Compound & Symmetry & System & Method & Remark & Result \\
\hline
FeMn2Sr3O9 & #164 & absolute temperature 600 K & r2SCAN+U & - & frequency at 50% cumulative lattice thermal conductivity 90 cm-1; frequency at 90% cumulative lattice thermal conductivity 326 cm-1 \\
Ti4N & #65 & - & DFT-LDA & - & DOS within ~0.4 eV of EF 0.939 states/eV per atom \\
cubic BeS(110) covered by monoclinic BiO2(111) & - & - & r2SCAN+rVV10 with HSE06 band edges & - & valence band step from BeS to BiO2 -1.29 eV; conduction band step from BeS to BiO2 -3.06 eV \\
FeCuAl2 & P4/mmm & - & r²SCAN & - & hyperbolic spectral bandwidth Δ(ħω) 0.16 eV; average interband ε₂ between 800 and 2500 nm 22 \\
lithium scandium oxide (LiScO2) & #141 & praseodymium at the lithium position (PrLi) & r2SCAN with HSE06 band edges & 4f levels left out & transition level ε(2+/+) measured from the VBM 4.49 eV; transition level ε(2+/+) measured down from the CBM 1.26 eV; transition level ε(+/0) measured from the VBM 4.86 eV; transition level ε(+/0) measured down from the CBM 0.90 eV; transition level ε(0/−) measured from the VBM 5.18 eV; transition level ε(0/−) measured down from the CBM 0.58 eV \\
Mg4KSb3 & #166 & - & HSE & - & calculated band-gap energy 1.19 eV \\
ZnY2O4 & #12 & chlorine at the oxygen position (ClO), 4i site at (0.3, 0, 0.93) & r2SCAN with HSE06 band edges & - & E_ZPL (hole capture, initial charge -1) 2.39 eV; Franck-Condon shift dFC for capture of a hole by a center of charge -1 1.04 eV; mean phonon energy of the q → q + 1 hole-capture transition with q = -1 41 meV; lower-bound estimate of the Huang–Rhys parameter S for hole trapping in charge state -1 25.5; classical barrier for nonradiative hole capture in charge state -1 0.43 eV; PL peak position for radiative hole capture by the -1 charge state 1.34 eV \\
Ga4Rh5Ti & #123 & - & PET-OMAD-S (machine-learned potential) & without LO-TO splitting & highest optical phonon frequency at Γ 290 cm-1 \\
C11H18F3NO3 & #11 & - & r2SCAN+rVV10 & - & C 2p orbital occupancy per atom 2.6; occupied C 2p band centre relative to the VBM -4.58 eV; H 1s orbital occupancy per atom 0.7; occupied H 1s band centre relative to the VBM -4.73 eV; O 2p orbital occupancy per atom 4.7; occupied O 2p band centre relative to the VBM -2.93 eV \\
NiAs-type TiAs & P63/mmc & (10-11) surface & r2SCAN+rVV10 & - & surface energy γ 1.75 J m-2 \\
La2Mg15Al2 & R-3m & - & r²SCAN & - & DOS at EF 0.28 per eV per atom \\
neodymium metaborate (NdB3O6) & #15 & - & r²SCAN & - & stiffness matrix element C46 55.6 GPa \\